Calculated properties

compound; space group; system; method; remark; result
barium iron iridium oxide (Ba3Fe2IrO9); P-3m1, no. 164; -; DFT-r2SCAN; -; Curie Weiss temperature -862 K
Ba5Ta4O15; P-3m1; V on Ta's site, site 2c at 0 0 0.31, in the growth that favours it most; r2SCAN with HSE06 band edges; -; formation energy with Fermi level at valence band top (charge -1) 4.36 eV
sodium magnesium fluoride (NaMgF3); Cmcm, no. 63; -; diffusion Monte Carlo on cohesion (with LDA's fixed nodes, against r2SCAN); -; correction by diffusion Monte Carlo to the cohesive energy -0.03 eV per atom
PtS; P42/mmc; -; DFT-r2SCAN; -; "electron Frohlich coupling 0.179; electron polaron binding 2.8 meV; electron polaron mass 1.1 m_e; hole Frohlich coupling 0.158; hole polaron binding 2.5 meV"
SnSH2; Cm, no. 8; -; rVV10; doubtful; lowest optical phonon at the zone centre (negative if imaginary) 77.77 cm⁻¹
intermetallic LuCu4In; F-43m, no. 216; +3.6% (001) biaxial strain; HISS; -; volume 16.0 Å³/atom
actinium nickel arsenide (AcNi2As2); I4/mmm, no. 139; (101)-oriented surface, non-spin-polarized; DFT-r2SCAN; -; surface energy 0.92 J/m2
AgScHfS4; Imma; holes; HSE06+SOC; -; "Seebeck coefficient at 900 K (doping 1e+18 per cm³) 682 μV/K; Seebeck coefficient at 900 K (doping 1e+19 per cm³) 484 μV/K; Seebeck coefficient at 900 K (doping 1e+20 per cm³) 295 μV/K; Seebeck coefficient at 900 K (doping 1e+21 per cm³) 132 μV/K"